Calculated properties

Task: estimate the r2SCAN+U+rVV10 and PBEsol+U result for monoclinic CoBr2·2H2O in C2/m, #12.
Answer: εs 9

Task: estimate the r2SCAN and PBEsol+U result for CuInCr4S8 in F-43m.
Answer: εs 13

Q: What does r2SCAN give for cubic WN2 (tungsten dinitride) in Fd-3m, #227?
A: The εs is 24.

Task: estimate the PBEsol result for rhombohedral C7Si6Sn in R3m, #160.
Answer: εs 11